{"formula": "Ca4TeSe3", "sg": "R3m, No. 160", "xc": "DD-r2SCANH with spin-orbit coupling", "theoretical energy gap [eV]": 3.91}
{"formula": "Al5Ir6Zr", "sg": "Cmmm, No. 65", "xc": "r2SCAN", "remark": "metallic, and in good metals electrons carry most of the heat", "K/μ": 2.18, "longitudinal wave speed cL [km/s]": 5.36, "transverse wave speed cT [km/s]": 2.86, "Debye-averaged speed of sound [km/s]": 3.19, "θD [K]": 392, "minimum lattice thermal conductivity κ_min [W/mK]": 1.0}
{"formula": "P-4m2 AlInAs2(112) [zincblende (110)] on I-42d ZnGeAs2(110), fit 2", "xc": "r2SCAN+rVV10 with HSE06 band edges", "remark": "not checked against measurements", "valence band offset ΔEv (positive if lower in ZnGeAs2) [eV]": -0.23, "conduction band offset ΔEc (positive if lower in ZnGeAs2) [eV]": 0.15}
{"formula": "Nb2Se9", "sg": "P-1, No. 2", "case": "(01-1) face, top layer 3 Se, then 2 Se, from the bulk band edges", "xc": "HSE06", "valence band maximum below the vacuum level [eV]": 5.30}
{"formula": "BaLi2Cs2Br6", "sg": "C2/m, No. 12", "xc": "r2SCAN+rVV10", "atomic volume [A^3/atom]": 38.6}
{"formula": "matlockite-type SrClF", "sg": "P4/nmm, No. 129", "case": "evaluated at temperature T = 600 K", "xc": "r2SCAN", "κ_lat (a axis) [W/mK]": 1.9, "LTC along the b-axis [W/mK]": 1.9, "c-axis phonon thermal conductivity kph [W/mK]": 1.1}
{"formula": "ZnNiIrSr", "sg": "R3m, No. 160", "case": "(11-20) face, 4.2 Å thick film", "xc": "PBEsol", "WF [eV]": 4.04}
{"formula": "PtCsF6", "sg": "R-3m, No. 166", "case": "(11-20) face, 8.0 Å thick film", "xc": "BLYP", "WF [eV]": 7.44}
{"formula": "NaCHN4·H2O", "sg": "Pmma, No. 51", "xc": "r2SCAN+rVV10 shifted to the HSE06 gap", "refractive index na at 589 nm": 1.45, "refractive index n along [010] at λ = 589 nm": 1.73, "RI at 589 nm (along c)": 1.71}
{"formula": "FeCo3S8", "sg": "R-3, No. 148", "xc": "r2SCAN+SOC", "spin-only saturation magnetization μ₀M_s [T]": 0.21}
{"formula": "Cs3TcF7", "sg": "P4/mbm", "xc": "r2SCAN", "paramagnetic Curie–Weiss temperature [K]": 0.41}
{"formula": "SnCuAu2", "sg": "Pm, No. 6", "xc": "PBEsol", "formation energy from the elements [eV per atom]": 0.01}
{"formula": "Ag2GeO3(001) (P212121)/SnO2(110) (P42/mnm) interface, coincidence cell 2", "xc": "r2SCAN+rVV10", "W_sep [J m-2]": 1.73, "minimum atom–atom distance between film and substrate [angstrom]": 2.07, "dipole potential step across the interface [eV]": -0.328}
{"formula": "In4Sr3", "sg": "Immm, No. 71", "xc": "r2SCAN", "remark": "metallic, and in good metals electrons carry most of the heat", "K/μ": 1.40, "longitudinal wave speed cL [km/s]": 3.40, "transverse wave speed cT [km/s]": 2.05, "Debye-averaged speed of sound [km/s]": 2.27, "θD [K]": 210, "minimum lattice thermal conductivity κ_min [W/mK]": 0.40}
{"formula": "InMgCuTe3", "sg": "Cm, No. 8", "xc": "HSE06+SOC", "ratio of electrical conductivity to relaxation time along the highest-conductivity axis at 600 K without doping [×10¹⁸ per Ω m s]": 2.2e-05, "ratio of electrical conductivity to relaxation time along the highest-conductivity axis at 900 K without doping [×10¹⁸ per Ω m s]": 0.0028, "undoped electrical conductivity over relaxation time along the second principal axis at 600 K [×10¹⁸ per Ω m s]": 1.6e-05, "undoped electrical conductivity over relaxation time along the second principal axis at 900 K [×10¹⁸ per Ω m s]": 0.0018, "undoped σ/τ along the least conducting axis at 600 K [×10¹⁸ per Ω m s]": 1.2e-05, "undoped σ/τ along the least conducting axis at 900 K [×10¹⁸ per Ω m s]": 0.0014}
{"formula": "InSbS", "sg": "Cm", "xc": "r2SCAN+rVV10", "isochoric specific heat capacity (298 K) [kJ/(kg K)]": 0.263}